At the r²SCAN with spin–orbit coupling level, mobile electrons in Cu3NbO4 (I-42m) (remark: The undoped crystal's own electrons and holes change the coefficient by 10 μV/K or more up to 10¹⁹ per cm³ at 300 K, up to 10²⁰ at 600 K and up to 10²⁰ at 900 K, and the second set's often at heavier doping and lower temperature too. Those values hang on the overlap, and on giving electrons and holes the same relaxation time. r2SCAN can close a real gap. HSE06 gives these bands a gap of 1.35 eV) shows a highest power factor over relaxation time (300 K) of 2.3 ×10¹⁰ W/(m K² s), a highest power factor over relaxation time (600 K) of 6.8 ×10¹⁰ W/(m K² s) and a highest power factor over relaxation time (900 K) of 13 ×10¹⁰ W/(m K² s).

At the HSE06 with spin–orbit coupling level, p-type conduction in BaFSbSe2 (P-1) shows a highest power factor over relaxation time (300 K) of 9.5 ×10¹⁰ W/(m K² s), a highest power factor over relaxation time (600 K) of 14 ×10¹⁰ W/(m K² s) and a highest power factor over relaxation time (900 K) of 16 ×10¹⁰ W/(m K² s).

At the r²SCAN with spin–orbit coupling level, p-type conduction in B2C2Sr (I4/mcm) (remark: The undoped crystal's own electrons and holes change the coefficient by 10 μV/K or more up to 10¹⁸ per cm³ at 600 K and up to 10¹⁹ at 900 K, and the second set's often at heavier doping and lower temperature too. Those values hang on the gap, and on giving electrons and holes the same relaxation time. r2SCAN usually makes a gap too narrow. HSE06 gives these bands a gap of 0.85 eV) shows a highest power factor over relaxation time (300 K) of 27 ×10¹⁰ W/(m K² s), a highest power factor over relaxation time (600 K) of 88 ×10¹⁰ W/(m K² s) and a highest power factor over relaxation time (900 K) of 140 ×10¹⁰ W/(m K² s).

According to r²SCAN with spin–orbit coupling, electrons in Tl2PbMo2O8 (R-3m) has a highest power factor over relaxation time (300 K) of 7.8 ×10¹⁰ W/(m K² s), a highest power factor over relaxation time (600 K) of 14 ×10¹⁰ W/(m K² s) and a highest power factor over relaxation time (900 K) of 17 ×10¹⁰ W/(m K² s).

According to HSE06 with spin–orbit coupling, p-type conduction in GaNbO5Sr (C2/c) has a highest power factor over relaxation time (300 K) of 13 ×10¹⁰ W/(m K² s), a highest power factor over relaxation time (600 K) of 22 ×10¹⁰ W/(m K² s) and a highest power factor over relaxation time (900 K) of 26 ×10¹⁰ W/(m K² s).

According to r²SCAN with spin–orbit coupling, p-type conduction in hexagonal GaN has a highest power factor over relaxation time (300 K) of 13 ×10¹⁰ W/(m K² s), a highest power factor over relaxation time (600 K) of 38 ×10¹⁰ W/(m K² s) and a highest power factor over relaxation time (900 K) of 66 ×10¹⁰ W/(m K² s).